DFT results

Calculations on a (11-20)-oriented Bi4Hf3LuNiRh3 surface [R3m, no. 160] (spin-restricted) with r2SCAN+rVV10 yield a vacuum work function of 4.19 eV. Calculations on a (111)-oriented CCo3Sc surface [Pm-3m, no. 221] (terminated by ScCo3 over C) with r2SCAN yield a vacuum work function of 3.98 eV. With r2SCAN, we obtain for a (11-21)-oriented ε-Fe2N-type ditungsten carbide surface (terminated by 3 W over 2 C) a vacuum work function of 4.74 eV. In experiments on W2C (phase not stated), the work function is 4.58 eV (Richardson value, A = 190 A/cm2K2, thermionic emission). Calculations on a (100)-oriented rutile rhodium dioxide surface (terminated by O over Rh) with r2SCAN yield a vacuum work function of 6.39 eV. With r2SCAN, we obtain for the (101) surface of CoSn2 [I4/mcm] (ending in Sn over Co) a vacuum work function of 4.33 eV. Calculations on a (20-1)-oriented Fe6Ge5 surface [C2/m, no. 12] with r2SCAN yield a vacuum work function of 4.34 eV. Calculations on a (110)-oriented B2Mo5P surface [I4/mcm, no. 140] (terminated by 2 Mo over B) with r2SCAN yield a vacuum work function of 3.92 eV. With PBEsol, we obtain for a (001)-oriented AlAu2 surface [I41/amd, no. 141] (slab thickness = 17.1 Å) a vacuum work function of 4.72 eV. With r2SCAN, we obtain for the (101) surface of Ba4CaMg [P4/mmm] (ending in Ba over Ba and Ba) a vacuum work function of 2.40 eV. Calculations on a (10-1)-oriented HfNi2Ti2 surface [C2/m, no. 12] (spin-restricted) with r2SCAN yield a vacuum work function of 3.42 eV. With PBEsol, we obtain for a (100)-oriented LaNi2PSn surface [P4/nmm, no. 129] (slab thickness = 6.4 Å) a vacuum work function of 3.59 eV. Calculations on the (112) surface of Pt2ZnGa [P4/mmm] with r2SCAN+rVV10 yield a vacuum work function of 4.71 eV. With PBEsol, we obtain for the (100) surface of HfAu4Ga [Cmmm] (4.9 Å film) a vacuum work function of 4.85 eV. With HSE12, we obtain for the (10-10) surface of RuCoCu [P-3m1] (6.7 Å film) (remark: doubtful: the run may have ended in a false, metastable or unconverged electronic or spin state) a vacuum work function of 4.28 eV. With HSE12, we obtain for a film, in (001) orientation, of CaIn2Ir4Sn4 (film thickness ~14 Å, plane indexed on the ordered lattice, Si replacing the outermost Sn atoms) (remark: doubtful) a vacuum work function of 4.94 eV. With r2SCAN, we obtain for the (201) surface of Sc8RuAg2 [C2/m] a vacuum work function of 2.83 eV.